Calculated properties

Calculations on monoclinic CaCeGeO5 (C2/c) with DFT-r2SCAN yield a volume of the conventional unit cell (Z = 4) of 470.1 Å³. With DFT-r2SCAN, we obtain for CrWO4 (P2/c) a volume of the conventional unit cell of 127.2 Å³ and a number of formula units Z of 2. With DFT-HSE06, we obtain for cubic TaPtAl (F-43m) a volume of the conventional unit cell (Z = 4) of 218.5 Å³. Calculations on ThSiSe (I4/mmm) with DFT-r2SCAN yield a volume of the conventional unit cell (Z = 4) of 284.2 Å³ and a volume per atom of 23.68 Å³. Calculations on monoclinic Fr2Ga2P2O (C2/m) with PET-MAD-S 1.6 (machine-learned potential) yield a volume of the conventional unit cell of 368.4 Å³, a number of formula units Z of 2 and a volume per atom of 26.32 Å³. Calculations on hexagonal InAuTe (P63/mmc) with optB88-vdW yield a volume of the conventional unit cell (6 atoms) of 178.5 Å³. With r2SCAN+D3(BJ), we obtain for Ga3BAs4 (P-4m2) a volume of the conventional unit cell (8 atoms) of 160.5 Å³. With DFT-PBEsol, we obtain for tetragonal Cd2ZnTe3 (I-4m2) a volume of the conventional unit cell (Z = 2) of 384.3 Å³. Calculations on trigonal Al6AsN5 (P31m) with DFT (LDA) yield a volume of the conventional unit cell (12 atoms) of 140.5 Å³. Calculations on monoclinic In3Al2N5 (Cm) with DFT-PBEsol yield a volume of the conventional unit cell of 265.3 Å³ and a number of formula units Z of 2. Calculations on monoclinic Sn2OF5 (C2/m) with DFT-PBE yield a volume of the conventional unit cell of 483.8 Å³ and a number of atoms in the cell of 32. With SevenNet-0 (machine-learned potential), we obtain for orthorhombic ScCN2F (Cmcm) a volume of the conventional unit cell of 217.9 Å³ and a number of atoms in the cell of 20. With DFT-PBEsol, we obtain for trigonal ScPd2Zn2 (P-3m1) a volume of the conventional unit cell of 85.31 Å³ and a number of atoms in the cell of 5. With DFT-r2SCAN, we obtain for orthorhombic Pa2CuAu3 (Pmm2) a volume of the conventional unit cell (Z = 1) of 122.8 Å³ and a volume per atom of 20.47 Å³. Calculations on orthorhombic TiIr (Cmmm) with DFT-PBEsol yield a volume of the conventional unit cell of 116.6 Å³ and a number of formula units Z of 4. Calculations on tetragonal SbO2Br (P4/mmm) with DFT-PBE (remark: doubtful) yield a volume of the conventional unit cell of 82.63 Å³ and a number of atoms in the cell of 4. With DFT-PBEsol, we obtain for tetragonal ordered AuNiAs0.5P0.5 (P4mm) a volume of the conventional unit cell of 87.82 Å³ and a number of atoms in the cell of 6. Calculations on cubic K2Na(BF4)3 (P213) with r2SCAN+rVV10 yield a volume of the conventional unit cell (72 atoms) of 1102 Å³. With DFT-PBE, we obtain for hexagonal Bi (P63/mmc) a volume of the conventional unit cell of 63.26 Å³ and a number of atoms in the cell of 2. Calculations on HgCoS2 (R-3m) with DFT-r2SCAN yield a volume of the conventional unit cell (hexagonal axes) of 221.2 Å³ and a number of formula units Z of 3. Calculations on tetragonal BeCdSn2P4 (I-4) with DFT-PBE yield a volume of the conventional unit cell of 367.5 Å³ and a number of atoms in the cell of 16. With DFT-PBEsol, we obtain for θ-Al2Cu (I4/mcm) a volume of the conventional unit cell of 174.3 Å³, a number of formula units Z of 4 and a volume per atom of 14.52 Å³. With DFT (LDA), we obtain for tetragonal TaNiGa (I4mm) a volume of the conventional unit cell of 80.74 Å³ and a number of atoms in the cell of 6. With r2SCAN+rVV10, we obtain for hexagonal MgIn4Sn (P-6m2) a volume of the conventional unit cell (Z = 1) of 150.2 Å³. With r2SCAN+D4, we obtain for monoclinic Y2(CN2)3 (C2/m) a volume of the conventional unit cell (22 atoms) of 277.9 Å³. Calculations on monoclinic ordered Cs0.5K0.5CdAs0.25P0.75 (Cm) with PET-MAD-S 1.6 (machine-learned potential) yield a volume of the conventional unit cell of 737.2 Å³ and a number of atoms in the cell of 24. Calculations on Ca3VO4 (Pm-3m) with PET-OMat-S (machine-learned potential) yield a volume of the conventional unit cell (8 atoms) of 106.1 Å³. With DFT-r2SCAN, we obtain for orthorhombic CaSiO3 (Imma) a volume of the conventional unit cell of 182.1 Å³ and a number of formula units Z of 4. Calculations on triclinic In4AlBi4Sb (P1) with DFT-r2SCAN yield a volume of the conventional unit cell of 364.9 Å³ and a number of formula units Z of 1. With DFT-r2SCAN, we obtain for tetragonal Ta5Sb4 (I4/m) a volume of the conventional unit cell (Z = 2) of 379.1 Å³ and a volume per atom of 21.06 Å³. With DFT-r2SCAN, we obtain for tetragonal LaRuSb (P4/nmm) a volume of the conventional unit cell (6 atoms) of 148.3 Å³. With r2SCAN+rVV10, we obtain for C18H15IO2S (P21) a volume of the conventional unit cell of 774.8 Å³ and a number of atoms in the cell of 74.